- W3MoS8 [Cm]: PBE+D3(BJ) volume of the unit cell 415.7 Å³, number of formula units Z 2, volume per atom 17.32 Å³